Computed values

At the DFT-LDA level, Ru2CoPt4Cu (space group P4/mmm) (remark: another spin order may be lower) shows a M_tot per f.u. of 3.04 μB. According to r2SCAN meta-GGA, CrIr2Zn (space group P6_3/mmc) has a M_tot per f.u. of 0.00 μB. According to DFT (PBEsol), LuCr2Si2 (space group I4/mmm) has a M_tot per f.u. of 0.00 μB. According to DFT (PBEsol), NaNdSe2 (space group R-3m) (remark: other calculations of this phase find no net moment) has a M_tot per f.u. of 3.0 μB. At the r2SCAN meta-GGA level, La3MnSi5 (space group P-62m) shows a M_tot per f.u. of 2.6 μB. At the r2SCAN meta-GGA level, Y12Co6Pd (space group Im-3) shows a M_tot per f.u. of 0.30 μB. According to r2SCAN meta-GGA, Fe3Ir (space group R-3m) has a M_tot per f.u. of 9.50 μB. At the PBE+D3(BJ) level, VW2NbS8 (space group Pmm2) shows a M_tot per f.u. of 0.27 μB. At the r2SCAN+rVV10 level, CdIn2Cl4 (space group I4/mmm) shows a M_tot per f.u. of 0.00 μB. At the r2SCAN+rVV10 level, B1 lead sulfide shows a M_tot per f.u. of 0.00 μB. At the r2SCAN+rVV10 level, Pb2(I2)(CO3)2 (space group P2_1/c) shows a M_tot per f.u. of 0.00 μB. At the DFT (PBE) level, strontium iron niobate (space group P4/mmm) (remark: other calculations of this phase find no net moment) shows a M_tot per f.u. of 3.88 μB. According to r2SCAN meta-GGA, Ba2CuTe3 (space group C2/m) has a M_tot per f.u. of 0.00 μB. According to r2SCAN meta-GGA, TiTa2W3RuOs2Sn (space group P4/nmm) has a M_tot per f.u. of 0.00 μB. According to r2SCAN0, RbBa7Sr8O16 (space group C2/m) has a M_tot per f.u. of 1.00 μB. According to DFT (PBEsol), iron(II) oxide (space group I4/mmm) (remark: not the ground state) has a M_tot per f.u. of 0.00 μB. At the r2SCAN meta-GGA level, La7Ni16 (space group I-42m) shows a M_tot per f.u. of 0.00 μB. According to r2SCAN meta-GGA, RhIrB2 (space group P-6m2) has a M_tot per f.u. of 0.00 μB. According to r2SCAN meta-GGA, CeCoSi (space group P4/nmm) has a M_tot per f.u. of 0.37 μB. According to r2SCAN+U, La2NiRhO6 (space group C2/m) (remark: the magnetic order is undecided) has a M_tot per f.u. of 3.0 μB. According to DFT (PBEsol), PaMnC2 (space group P4/nmm) has a M_tot per f.u. of 1.58 μB. At the DFT-LDA level, V2TiMoS8 (space group Pmm2) (remark: another spin order may be lower) shows a M_tot per f.u. of 1.06 μB. According to r2SCAN+D4, Hg2O (space group Cm) has a M_tot per f.u. of 0.00 μB. According to r2SCAN meta-GGA, CrFe2ZnN (space group P4/mmm) (remark: another spin order may be lower) has a M_tot per f.u. of 5.80 μB. At the GAM level, CrPd6In (space group P4/mmm) shows a M_tot per f.u. of 0.00 μB. According to r2SCAN meta-GGA, V3MoCu2O8 (space group C2/m) has a M_tot per f.u. of 0.01 μB. According to DFT (PBE), Cs2AgTiF6 (space group Fm-3m) (remark: another spin order may be lower) has a M_tot per f.u. of 0.99 μB. At the r2SCAN meta-GGA level, MnFe3S4 (space group P-43m) shows a M_tot per f.u. of 0.00 μB. At the BEEF-vdW level, Co2CrTe4 (space group P-42m) (remark: not the ground state; doubtful) shows a M_tot per f.u. of 2.13 μB. According to r2SCAN meta-GGA, Tb2Ir2CuZn (space group C2/m) (remark: 4f moments left out) has a M_tot per f.u. of 0.00 μB. According to r2SCAN meta-GGA, KMnF3 (space group I4/mcm) has a M_tot per f.u. of 0.00 μB. According to r2SCAN meta-GGA, Pb2TcO4 (space group P4_2/mbc) has a M_tot per f.u. of 0.00 μB.